Compound & Space group & Method & Result \\
\hline
triclinic C$_{7}$H$_{7}$ClO$_{4}$ & P$\bar{1}$ & r2SCAN+rVV10 & effective electron mass in the a direction 3.8 m₀; electron effective mass at 10° from the b axis 49 m₀ \\
orthorhombic SiO$_{2}$ & P2$_{1}$2$_{1}$2$_{1}$ & r2SCAN + spin-orbit coupling & valence-band spin-splitting energy 0.00 meV; spin-splitting energy ΔE (CB) 0.00 meV \\
Sc3AlPb & Pm-3m & LDA & min. optical phonon freq. at Γ (imag. as negative) 17.05 cm^-1 \\
CdI2-type ZrTe$_{2}$ & - & BEEF-vdW & average DOS within approximately ±0.4 eV of the Fermi level 0.337 states/eV per atom \\